Simulation summary

Sn₄SeTe₃ (space group Pmmm, No. 47) by r2SCAN0+SOC -> unit-cell volume 246.1 Å³, number of atoms in the cell 8
TcTiO₄ (space group I-4m2, No. 119) by r2SCAN+U -> unit-cell volume (12 atoms) 142.9 Å³, volume per atom 11.91 Å³
Sn₆Au₄K (space group Fddd, No. 70) by r2SCAN -> unit-cell volume 2172 Å³, number of atoms in the cell 88
Mo₃Al₂Sr₃O₆N₆ (space group Ia-3, No. 206) by r2SCAN -> unit-cell volume (160 atoms) 2117 Å³
K2InH5 (space group P4/mmm) by vdW-DF3-opt1 -> unit-cell volume (Z = 1) 135.7 Å³
Pt₄Pd₅Cr₂Mg (space group P4/mmm, No. 123) by r2SCAN -> unit-cell volume (Z = 1) 179.3 Å³
WTaN (space group P4/nmm, No. 129) by HISS -> unit-cell volume 73.28 Å³, number of formula units Z 2
IrAuO₄ (space group C2/c, No. 15) by r2SCAN -> unit-cell volume 388.8 Å³, number of atoms in the cell 24, volume per atom 16.20 Å³
AlIn₄N₅ (space group I-4m2, No. 119) by r2SCAN -> unit-cell volume 288.4 Å³, number of formula units Z 2
Ag2FeVS4 (space group Amm2) by PBEsol (remark: not the ground state) -> unit-cell volume 635.0 Å³, number of formula units Z 4
Mo₅Ti₃ (space group Imm2, No. 44) by r2SCAN -> unit-cell volume 251.9 Å³, number of atoms in the cell 16
AgCa₂N (space group Cmcm, No. 63) by PBEsol -> unit-cell volume 314.9 Å³, number of atoms in the cell 16
Bi₃In (space group R-3m, No. 166) by r2SCAN+rVV10 -> unit-cell volume (hexagonal axes, Z = 3) 382.7 Å³
CrRhPd6 (space group P4/mmm) by r2SCAN (remark: doubtful) -> unit-cell volume (8 atoms) 117.6 Å³
AgInSnSe4 (space group I-4) by r2SCAN -> unit-cell volume (14 atoms) 401.5 Å³
In3PAsSb (space group P3m1) by PBE -> unit-cell volume 183.2 Å³, number of atoms in the cell 6
Zn₄BeSe₂Te₃ (space group Cm, No. 8) by HSE06 -> unit-cell volume (20 atoms) 503.5 Å³
wurtzite GaP (space group P63mc) by r2SCAN -> unit-cell volume (4 atoms) 81.00 Å³
α-AuTi by MACE-MPA-0 (machine-learned potential) -> unit-cell volume (4 atoms) 67.37 Å³
VCu₃STe₃ (space group R3m, No. 160) by PET-OMAD-S+D3(BJ) (machine-learned potential) -> unit-cell volume (hexagonal axes, Z = 3) 517.0 Å³
potassium fluoroborate (KBF₄) (space group R3m, No. 160) by r2SCAN -> unit-cell volume (hexagonal axes) 251.5 Å³, number of formula units Z 3
PdLu₄Ge₈ (space group Pmm2, No. 25) by PBEsol -> unit-cell volume (Z = 1) 247.5 Å³
Li₂Rb₂SeTe (space group P4mm, No. 99) by PBEsol+D3(BJ) -> unit-cell volume 159.9 Å³, number of formula units Z 1
Ga₂CuRh (space group Fm-3m, No. 225) by r2SCAN -> unit-cell volume 214.9 Å³, number of atoms in the cell 16